Zn2InSbO6 (space group R3) by r²SCAN+rVV10 → bulk modulus K 189 GPa
TiNbGaAl (space group Pmmm) by HISS → lowest optical-branch frequency at the BZ center (negative for an imaginary mode) 175.1 cm-1